{"compound": "B27 FeB(210) slab", "system": "B termination above Fe", "method": "DFT-r2SCAN", "perpendicular relaxation of the outermost boron atoms away from the slab's central plane [Å]": -0.04}
{"compound": "monoclinic Ti4Se5S3", "space_group": "Pm, monoclinic", "method": "r²SCAN+rVV10", "ΔH_f [eV per atom]": -1.41}
{"compound": "rhombohedral HfS2", "space_group": "R-3m, rhombohedral", "system": "Va_Hf", "method": "r²SCAN+rVV10 with HSE06 band edges", "remark": "further charges may be stable", "(2+/0) transition level above the valence band [eV]": 0.45, "(2+/0) transition level below the conduction band [eV]": 1.33, "(2−/4−) transition level above the valence band [eV]": 1.36, "(2−/4−) transition level below the conduction band [eV]": 0.41}
{"compound": "orthorhombic UPdPb2S5", "space_group": "Cmc21, orthorhombic", "method": "DFT-r2SCAN", "Pd–S nearest-neighbor distance [Å]": 2.35, "U–S nearest-neighbor distance [Å]": 2.64, "Pb–S nearest-neighbor distance [Å]": 2.78}
{"compound": "orthorhombic LaSe2", "space_group": "Immm, orthorhombic", "system": "+1.5% biaxial strain in the (010) plane", "method": "DFT-r2SCAN", "minimum optical phonon frequency ω_min at the Γ point (imaginary modes negative) [cm⁻¹]": -39.35, "⟨ε_∞⟩": 6.445, "long-wavelength index of refraction (isotropic average)": 2.539}
{"compound": "trigonal Al4CuNi", "space_group": "P-3m1, trigonal", "method": "DFT-r2SCAN", "ΔH_f [eV per atom]": -0.21}
{"compound": "monoclinic Ba4SiTeI2", "space_group": "P2/m, monoclinic", "method": "r²SCAN+rVV10", "Fermi-level density of states g(E_F) in the presence of SOC [per eV per atom]": 0.05}
{"compound": "monoclinic AuAsP2O8", "space_group": "C2/m, monoclinic", "method": "DFT-r2SCAN", "mean Bader effective charge Q_B of Au [e]": 0.63, "mean Bader effective charge Q_B of As [e]": 3.09, "mean Bader effective charge Q_B of P [e]": 3.90, "mean Bader effective charge Q_B of O [e]": -1.44}